Calculated properties

BaYInO<sub>4</sub> (P2<sub>1</sub>/c), temperature: 300 K by r2SCAN → cubic force at classical thermal amplitudes (% of harmonic) 17, four-phonon percentage of the total scattering rate of heat-carrying phonons 6, percentage of κ<sub>lat</sub> carried by phonon coherences 15
Ge/Al0.5625Ga0.4375As on Ge(110) by HSE06 + spin-orbit coupling → barrier height for holes going from Ge to Al<sub>0.5625</sub>Ga<sub>0.4375</sub>As 0.949 eV, calculated energy gap of Ge 0.716 eV, calculated energy gap of Al<sub>0.5625</sub>Ga<sub>0.4375</sub>As 1.94 eV
silver(I) nitrite (Imm2), valence-band holes by HSE06 + spin-orbit coupling → Seebeck coefficient (1e+18 cm⁻³ doping, 300 K) 638 μV/K, Seebeck coefficient (1e+19 cm⁻³ doping, 300 K) 441 μV/K, Seebeck coefficient (1e+20 cm⁻³ doping, 300 K) 248 μV/K, Seebeck coefficient (1e+21 cm⁻³ doping, 300 K) 99 μV/K
Pt<sub>2</sub>AlO<sub>2</sub> (P-3m1), (01-11) facet by r2SCAN → work function 5.1 eV